Simulation summary

[r²SCAN+SOC] NaLa(SO₄)₂ [P1̄], electron transport (remark: The electrons are so heavy that they may hop rather than move in bands, which the calculation assumes): maximum S²σ/τ at 300 K = 0.33 ×10¹⁰ W/(m K² s), maximum S²σ/τ at 600 K = 0.21 ×10¹⁰ W/(m K² s), maximum S²σ/τ at 900 K = 0.16 ×10¹⁰ W/(m K² s)
[r²SCAN+SOC] hexagonal antiperovskite Ba₃BiN, free holes (remark: The undoped crystal's own electrons and holes change the coefficient by 10 μV/K or more up to 10¹⁸ per cm³ at 900 K, and the second set's often at heavier doping and lower temperature too. Those values hang on the gap, and on giving electrons and holes the same relaxation time. r2SCAN usually makes a gap too narrow. HSE06 gives these bands a gap of 0.99 eV): maximum S²σ/τ at 300 K = 3.6 ×10¹⁰ W/(m K² s), maximum S²σ/τ at 600 K = 10 ×10¹⁰ W/(m K² s), maximum S²σ/τ at 900 K = 20 ×10¹⁰ W/(m K² s)
[r²SCAN+SOC] Sr2ScNbO6 [C2/m], holes: maximum S²σ/τ at 300 K = 28 ×10¹⁰ W/(m K² s), maximum S²σ/τ at 600 K = 52 ×10¹⁰ W/(m K² s), maximum S²σ/τ at 900 K = 63 ×10¹⁰ W/(m K² s)
[r²SCAN+SOC] CdAlBiTe [R3m], electron transport (remark: The undoped crystal's own electrons and holes change the coefficient by 10 μV/K or more up to 10¹⁸ per cm³ at 600 K and up to 10¹⁸ at 900 K, and the second set's often at heavier doping and lower temperature too. Those values hang on the gap, and on giving electrons and holes the same relaxation time. r2SCAN can close a real gap. HSE06 gives these bands a gap of 0.08 eV): maximum power factor divided by relaxation time at 900 K with a Seebeck coefficient magnitude of at least 100 μV/K = 5.7 ×10¹⁰ W/(m K² s)